Calculated properties

defect chalcopyrite HgIn$_2$Te$_4$
functional: r2SCAN+rVV10 shifted to the HSE06 gap
zero-frequency electronic refractive index: 3.08
electronic part of the relative permittivity (ε$_{el}$): 9.48
index of refraction n for 589 nm light: 3.75
optical anisotropy Δn in the long-wavelength limit: 0.027
double refraction for 589 nm light: 0.073
energy at which direct absorption first reaches 1 per micrometre: 1.36 eV
experiment: HgIn2Te4 (defect stannite, I-42m): electronic permittivity = 8.57 (single crystal, in the basal plane, 300 K, infrared reflectivity)

RbS$_3$SiTl (space group C2/m)
functional: r2SCAN+rVV10 shifted to the HSE06 gap
zero-frequency electronic refractive index: 2.20
electronic part of the relative permittivity (ε$_{el}$): 4.84
index of refraction n for 589 nm light: 2.31
optical anisotropy Δn in the long-wavelength limit: 0.142
double refraction for 589 nm light: 0.176
Abbe value: 14

Rb4SiO4 (space group C2/c)
functional: r2SCAN shifted to the HSE06 gap
zero-frequency electronic refractive index: 1.62
electronic part of the relative permittivity (ε$_{el}$): 2.63
index of refraction n for 589 nm light: 1.64
optical anisotropy Δn in the long-wavelength limit: 0.002
double refraction for 589 nm light: 0.002
Abbe value: 46

C$_7$H$_5$ClN$_2$O$_3$ (space group P2$_1$/c)
functional: r2SCAN+rVV10 shifted to the HSE06 gap
zero-frequency electronic refractive index: 1.85
electronic part of the relative permittivity (ε$_{el}$): 3.43
index of refraction n for 589 nm light: 1.93
optical anisotropy Δn in the long-wavelength limit: 0.311
double refraction for 589 nm light: 0.360
Abbe value: 14

H$_{22}$N$_8$O$_{18}$P$_6$ (space group P$\bar{1}$)
functional: r2SCAN+rVV10 shifted to the HSE06 gap
zero-frequency electronic refractive index: 1.54
electronic part of the relative permittivity (ε$_{el}$): 2.38
index of refraction n for 589 nm light: 1.55
optical anisotropy Δn in the long-wavelength limit: 0.012
double refraction for 589 nm light: 0.012
Abbe value: 83

YAuTe2 (space group P-421m)
functional: r2SCAN+rVV10 shifted to the HSE06 gap
zero-frequency electronic refractive index: 3.44
electronic part of the relative permittivity (ε$_{el}$): 11.9
index of refraction n for 589 nm light: 4.28
optical anisotropy Δn in the long-wavelength limit: 0.219
double refraction for 589 nm light: 0.116
energy at which direct absorption first reaches 1 per micrometre: 0.89 eV

CsKPbCl6 (space group P312)
functional: r2SCAN+rVV10 shifted to the HSE06 gap
zero-frequency electronic refractive index: 1.67
electronic part of the relative permittivity (ε$_{el}$): 2.80
index of refraction n for 589 nm light: 1.73
optical anisotropy Δn in the long-wavelength limit: 0.005
double refraction for 589 nm light: 0.003
Abbe value: 15

Pt$_2$Cm$_2$O$_7$ (space group Fd$\bar{3}$m)
functional: r2SCAN shifted to the HSE06 gap
zero-frequency electronic refractive index: 2.50
electronic part of the relative permittivity (ε$_{el}$): 6.27
index of refraction n for 589 nm light: 2.64
energy at which direct absorption first reaches 1 per micrometre: 2.90 eV
calculated absorption onset energy minus bandgap: 0.41 eV
energy at which direct absorption first reaches 10 per micrometre: 3.41 eV